Computed values

Task: estimate the DD-RSH-CAM result for Cl at the O position (ClO) in orthorhombic C₆H₇BrO₃ (P2₁2₁2₁).
Answer: transition level above valence band (+1/0) 2.21 eV, transition level below conduction band (+1/0) 5.09 eV, transition level above valence band (0/-1) 3.47 eV and transition level below conduction band (0/-1) 3.83 eV

Task: estimate the DD-RSH-CAM result for Cl at the O position (ClO) in monoclinic PdSe₂O₅ (C2/c) (8f (0.13, 0.23, 0.13)).
Answer: transition level above valence band (+1/0) 3.24 eV, transition level below conduction band (+1/0) 1.55 eV, transition level above valence band (0/-1) 3.60 eV and transition level below conduction band (0/-1) 1.19 eV

Task: estimate the r2SCAN+rVV10 with HSE06 band edges result for Te at the Bi position (TeBi) in hexagonal CaAgBi (P6₃mc).
Answer: transition level above valence band (+1/0) 0.12 eV and transition level below conduction band (+1/0) 0.00 eV

Task: estimate the HSE06 hybrid DFT result for a S vacancy (VS) in rhombohedral HgCdSeS (R3m) (remark: further charges may be stable).
Answer: transition level above valence band (+2/0) 0.65 eV and transition level below conduction band (+2/0) 0.04 eV

Q: What does HSE06 hybrid DFT give for the vacancy–Ge complex (VLa–GeLa) in hexagonal lanthanum oxide (remark: the host may rearrange around Ge_La–v_La(+1); the host may rearrange around Ge_La–v_La(0); Ge_La–v_La can rearrange into a lower defect)?
A: The transition level above valence band (+1/0) is 1.27 eV and the transition level below conduction band (+1/0) is 4.04 eV.

Task: estimate the r2SCAN with HSE06 band edges result for Yb on Mg's site in orthorhombic MgSiN2 (Pna21).
Answer: transition level above valence band (+1/0) 2.60 eV and transition level below conduction band (+1/0) 2.93 eV

Task: estimate the r2SCAN with HSE06 band edges result for interstitial Mg (Mgᵢ) in orthorhombic magnesium selenate (MgSeO₄) (Cmcm) (remark: further charges may be stable).
Answer: transition level above valence band (+2/+1) 3.19 eV, transition level below conduction band (+2/+1) 2.15 eV, transition level above valence band (+1/0) 3.41 eV and transition level below conduction band (+1/0) 1.94 eV

Task: estimate the HSE06 hybrid DFT result for F at the Se position (FSe) in monoclinic Cu₂Ga₂SeS₃ (C2).
Answer: transition level above valence band (+1/-1) 1.38 eV and transition level below conduction band (+1/-1) 0.56 eV

Q: What does HSE06 hybrid DFT give for Cd vacancy in Cd4SeS3 (Pmn21) (site 2a at 0 0.16 0) (remark: further charges may be stable)?
A: The transition level above valence band (+2/0) is 0.77 eV, the transition level below conduction band (+2/0) is 1.27 eV, the transition level above valence band (0/-2) is 0.93 eV and the transition level below conduction band (0/-2) is 1.11 eV.

Task: estimate the HSE06 hybrid DFT result for the O–N complex (Oᵢ–Nᵢ) in 4H-silicon carbide (remark: N_i–O_i can rearrange into a lower defect; the host may rearrange around N_i–O_i(+1)).
Answer: transition level above valence band (+2/+1) 0.41 eV, transition level below conduction band (+2/+1) 2.73 eV, transition level above valence band (+1/-1) 1.61 eV and transition level below conduction band (+1/-1) 1.53 eV

Q: What does HSE06 hybrid DFT give for the W–Al complex (WHf–AlHf) in ordered Hf₀.₅Zr₀.₅O₂ (Pc) (ordered alloy phase)?
A: The transition level above valence band (+2/+1) is 0.76 eV, the transition level below conduction band (+2/+1) is 4.82 eV, the transition level above valence band (+1/0) is 3.35 eV, the transition level below conduction band (+1/0) is 2.24 eV, the transition level above valence band (0/-1) is 3.85 eV and the transition level below conduction band (0/-1) is 1.74 eV.

Task: estimate the DD-RSH-CAM result for a Bi antisite on the Ca site (BiCa) in monoclinic CaBi₂O₄ (C2/m).
Answer: transition level above valence band (+3/+1) 1.69 eV and transition level below conduction band (+3/+1) 2.11 eV

Q: What does r2SCAN with HSE06 band edges give for Si at the vanadium position (Si_V) in monoclinic K₃VO₃S (P2₁/m)?
A: The transition level above valence band (0/-1) is 1.10 eV and the transition level below conduction band (0/-1) is 3.24 eV.

Q: What does HSE06 hybrid DFT give for P at the Si position (PSi) in melt-quenched amorphous La₂Si₂O₇ (mean of the individual site values) (remark: this method failed its lab check; a learned potential made the glass; the carrier often lies away from the defect)?
A: The transition level above valence band (+1/0) is 4.98 eV, the transition level below conduction band (+1/0) is 0.86 eV, the transition level above valence band (0/-1) is 3.85 eV and the transition level below conduction band (0/-1) is 1.98 eV.

Task: estimate the r2SCAN with HSE06 band edges result for interstitial N (Nᵢ) in trigonal SrMg₂N₂ (P3̄m1).
Answer: transition level above valence band (0/-1) 1.82 eV and transition level below conduction band (0/-1) 1.09 eV

Q: What does r2SCAN+rVV10 with HSE06 band edges give for interstitial Mo in 2H-WSe2 (P63/mmc) (remark: further charges may be stable)?
A: The transition level above valence band (+2/+1) is 0.80 eV, the transition level below conduction band (+2/+1) is 0.70 eV, the transition level above valence band (0/-1) is 1.19 eV and the transition level below conduction band (0/-1) is 0.31 eV.